Simulation summary

V2SnC MAX phase was studied in r2SCAN, where its compression modulus equals 138 GPa.

Within HSE06, ordered ScIn0.8Ga0.2 (P4/mmm, tetragonal) is found to have a calculated band gap of 0.00 eV.

Within r2SCAN, a neutral Ba monovacancy (VBa) in BaZnO2 (P3121, trigonal) (Ba-rich) is found to have an E_f (unrelaxed) of 9.30 eV and a net moment change of 1.8 Bohr magnetons.

Within r2SCAN+rVV10, SnGeSe4 (P-42c) is found to have a Se 4p orbital occupancy per atom of 4.4 and a centroid of the occupied Se 4p PDOS (E_VBM = 0) of -2.23 eV.

Within PBEsol, InAu2AsTe4 (P1, triclinic) (remark: without LO-TO splitting) is found to have a highest-frequency Γ mode without LO–TO splitting of 178 cm^-1.

The (21-31) surface of KTaSe3 (P63/mmc) was studied in r2SCAN+rVV10, where its surface formation energy equals 0.25 J/m².

CrFeZn2 (P4mm, tetragonal) was studied in r2SCAN, where its magnetization equals 0.59 T and its DOS spin polarization at EF equals -33 %.

V5Fe4Ru (P4/mmm, tetragonal) was studied in r2SCAN + spin-orbit coupling, where its spin magnetisation equals 0.25 T.